First-principles data

* CH₄AgClN₂S (No. 61): r2SCAN+rVV10 hull distance 77 meV per atom, cohesive energy of the solid 3.79 eV per atom, ρ 2.99 g/cm3
* Bi₂MgO₄ (No. 12), Li_Mg: r2SCAN with HSE06 band edges charge-state transition level (0/-) referenced to the VBM 0.59 eV, charge-state transition level (0/-) under the CBM 2.64 eV